Formula, Space group, System, Method, Result, measured
monoclinic C5H9NO2PbS, P21, -, r2SCAN+rVV10, vibrational entropy at 50 K 30 J/(mol K); vibrational entropy at 100 K 76 J/(mol K); vibrational entropy at 200 K 158 J/(mol K); vibrational entropy at 298 K 226 J/(mol K); vibrational entropy at 600 K 395 J/(mol K); vibrational entropy at 1000 K 566 J/(mol K), -
orthorhombic Cu2 Ni1 Pt6, Fmmm, -, r2SCAN meta-GGA, E_hull 34 meV/atom; atomization energy per atom 5.28 eV/atom; total density of states (TDOS) at EF 0.86 per eV per atom; band value of the electronic specific heat coefficient 18.18 mJ/(mol K²); density ρ 17.87 g/cc; E_form (SOC) -0.104 eV/atom, -
IrPd2, I4/mmm, at 12 GPa, PBEsol+DMFT, γel 10.407 mJ/(mol K²), -
monoclinic Ba3 P4 Zn2, C2/m, -, r2SCAN+rVV10, E_hull 8 meV/atom; atomization energy per atom 3.72 eV/atom; total density of states (TDOS) at EF 0.06 per eV per atom; band value of the electronic specific heat coefficient 1.26 mJ/(mol K²); density ρ 4.82 g/cc, -
hexagonal Mo1 Pt3, P63/mmc, -, PBEsol+DMFT, γel 8.340 mJ/(mol K²), -
orthorhombic In1 La1 Te2, Amm2, -, r2SCAN+rVV10, heat capacity Cv at 50 K 55.6 J/(mol K); heat capacity Cv at 100 K 84.4 J/(mol K); heat capacity Cv at 200 K 95.6 J/(mol K); heat capacity Cv at 298 K 97.6 J/(mol K); heat capacity Cv at 600 K 99.2 J/(mol K); heat capacity Cv at 1000 K 99.6 J/(mol K), -
trigonal In3 Rh2, P-3m1, -2.4% axial strain in the [0001] direction, PBEsol+DMFT, γel 7.965 mJ/(mol K²), -
tetragonal Fe1 Ir2 Rh1, I-4m2, 6 GPa, PBEsol+DMFT, γel 33.680 mJ/(mol K²), -
Ta4Fe7Si6, Im-3m, -, r2SCAN meta-GGA, E_hull 104 meV/atom; atomization energy per atom 5.78 eV/atom; total density of states (TDOS) at EF 0.27 per eV per atom; band value of the electronic specific heat coefficient 10.9 mJ/(mol K²); density ρ 9.85 g/cc; E_form (SOC) -0.341 eV/atom, -
hexagonal Ni3 Pt2 Y3, P-62m, using the Y3Pt2Au3 cell parameters, PBEsol+DMFT, γel 41.360 mJ/(mol K²), -
cubic Cu1 Mn1 Pd1 Pt1, F-43m, -, r2SCAN meta-GGA, E_hull 33 meV/atom; atomization energy per atom 4.64 eV/atom; total density of states (TDOS) at EF 0.22 per eV per atom; band value of the electronic specific heat coefficient 2.04 mJ/(mol K²); density ρ 12.4 g/cc; E_form (SOC) -0.395 eV/atom, -
rhombohedral Au1 Cu2 Ni1, R3m, -, PBEsol+DMFT, γel 10.268 mJ/(mol K²), -
Sc2MgAu, P4/mmm, -, r2SCAN meta-GGA, E_hull 73 meV/atom; atomization energy per atom 3.76 eV/atom; total density of states (TDOS) at EF 0.77 per eV per atom; band value of the electronic specific heat coefficient 7.20 mJ/(mol K²); density ρ 6.17 g/cc; E_form (SOC) -0.483 eV/atom, -
orthorhombic C4 Ca2 Co1, Ibam, -, r2SCAN meta-GGA, E_hull 99 meV/atom; atomization energy per atom 5.72 eV/atom; total density of states (TDOS) at EF 0.10 per eV per atom; band value of the electronic specific heat coefficient 1.61 mJ/(mol K²); density ρ 3.20 g/cc, -
tetragonal As2 Ce2 Li2 O1, I4/mmm, -, r2SCAN meta-GGA, E_hull 30 meV/atom; atomization energy per atom 4.64 eV/atom; total density of states (TDOS) at EF 0.48 per eV per atom; band value of the electronic specific heat coefficient 7.91 mJ/(mol K²); density ρ 5.49 g/cc, -
CoSi, Immm, -, PBEsol+DMFT, γel 4.502 mJ/(mol K²), CoSi (P213): Sommerfeld coefficient 1.3 mJ/(mol K²)